Calculated properties

Q: What does rev-vdW-DF2 give for PtI2Br2 [Cmmm]?
A: The net moment is 0.00 μB per formula unit.

Q: What does DFT-PBE give for SiH4 [I-43m]?
A: The net moment is 0.00 μB per formula unit.